rhombohedral Mg2Cd3Te5 (R3m)
functional: r2SCAN
unit-cell volume (hexagonal axes, 30 atoms): 1040 Å³